We ran r2SCAN+U on monoclinic Mn(CO₃)₂ (space group P2₁/c) and found that its electron mass (at 10° from the normal to the ab plane) is 1.7 m_e, its electron mass (along b) is 4.2 m_e and its electron mass (at 10° from a) is 11 m_e. We ran r²SCAN on AgCuHgF6 (space group P42nm) and found that its electron mass (in the ab plane) is 1.4 m_e and its electron mass (along c) is 11 m_e. When TlNiVBr6 (space group C2) is calculated with r2SCAN+U+rVV10, the electron mass (at 2° from the normal to the bc plane) is 6.5 m_e and the electron mass (along b) is 48 m_e. When monoclinic Cs₂Ge₂Se₅ (space group C2/c) is calculated with r2SCAN+rVV10, the electron mass (at 5° from the normal to the ab plane) is 0.83 m_e and the electron mass (across that direction) is 0.44 m_e. When tetragonal YbAtF (space group P4/nmm) is calculated with r2SCAN+rVV10, the electron mass (in the ab plane) is 0.20 m_e and the electron mass (along c) is 0.26 m_e. When triclinic NiSeO₂ (space group P1) is calculated with r2SCAN+U, the electron mass (at 6° from a) is 1.7 m_e, the electron mass (at 9° from the normal to the ac plane) is 10 m_e and the electron mass (at 4° from the normal to the ab plane) is 32 m_e. We ran r²SCAN on monoclinic K₂Mg(NH₂)₄ (space group P2₁/c) and found that its electron mass (normal to the ab plane) is 0.45 m_e, its electron mass (along b) is 0.46 m_e and its electron mass (along a) is 0.52 m_e. We ran r2SCAN+rVV10 on monoclinic C₇H₉ClO₃ (space group P2₁) and found that its electron mass (along b) is 4.3 m_e.